First-principles data

Task: estimate the r²SCAN result for LaCu6Ga4 in P-6m2.
Answer: spectral extent of optical hyperbolicity 0.00 eV and average interband ε₂ between 800 and 2500 nm 48

Q: What does r²SCAN give for CaHf4Pd5 in P4/mmm?
A: The spectral extent of optical hyperbolicity is 0.00 eV and the average interband ε₂ between 800 and 2500 nm is 36.

Task: estimate the r²SCAN result for Fe2Co3 in C2/m.
Answer: spectral extent of optical hyperbolicity 0.00 eV and average interband ε₂ between 800 and 2500 nm 19

Q: What does r²SCAN give for CrPdPt2 in P4/mmm?
A: The spectral extent of optical hyperbolicity is 0.00 eV and the average interband ε₂ between 800 and 2500 nm is 50.

Task: estimate the r²SCAN result for Rh2Cu2Zn3 in R-3m.
Answer: spectral extent of optical hyperbolicity 0.00 eV and average interband ε₂ between 800 and 2500 nm 33

Q: What does r²SCAN give for Ba3Au2Ga2 in Immm?
A: The spectral extent of optical hyperbolicity is 0.00 eV and the average interband ε₂ between 800 and 2500 nm is 30.

Q: What does r²SCAN give for BaAu8Bi3 in P3m1?
A: The spectral extent of optical hyperbolicity is 0.00 eV and the average interband ε₂ between 800 and 2500 nm is 50.

Q: What does r²SCAN give for Na4Pt3 in P6/mmm?
A: The spectral extent of optical hyperbolicity is 0.35 eV and the average interband ε₂ between 800 and 2500 nm is 20.

Q: What does r²SCAN give for Ti4Nb3Bi in P4/mmm?
A: The spectral extent of optical hyperbolicity is 0.00 eV and the average interband ε₂ between 800 and 2500 nm is 55.

Q: What does r²SCAN give for TaNi4B2 in Cmmm?
A: The spectral extent of optical hyperbolicity is 0.00 eV and the average interband ε₂ between 800 and 2500 nm is 48.

Q: What does r²SCAN give for SrIr2GaGe in P4/nmm?
A: The spectral extent of optical hyperbolicity is 0.00 eV and the average interband ε₂ between 800 and 2500 nm is 34.

Q: What does r²SCAN give for HfNiRhZn in I-4m2?
A: The spectral extent of optical hyperbolicity is 0.00 eV and the average interband ε₂ between 800 and 2500 nm is 27.